DFT results

monoclinic CsCdAlP$_{2}$ in No. 12 | HSEsol | computed direct gap E$_{g}$,dir 1.684 eV
trigonal CsCdTlCl$_{6}$ in No. 149 | r²SCAN | computed direct gap E$_{g}$,dir 2.901 eV
tetragonal Pb$_{2}$InTaO$_{6}$ in No. 123 | r2SCANh | computed direct gap E$_{g}$,dir 3.473 eV
Al5InP2As4 in P3m1 | evGW@r2SCAN | computed direct gap E$_{g}$,dir 2.215 eV
Mg2Hg3Te5 in I-4m2 | HSE06 | computed direct gap E$_{g}$,dir 1.115 eV
YCuO3 in Pnma | PBEsol+U | computed direct gap E$_{g}$,dir 0.375 eV
hexagonal YTeH in No. 187 | r2SCAN+rVV10 | computed direct gap E$_{g}$,dir 1.902 eV
trigonal InGa$_{2}$Al$_{3}$Sb$_{6}$ in No. 156 | r2SCAN50 | computed direct gap E$_{g}$,dir 2.826 eV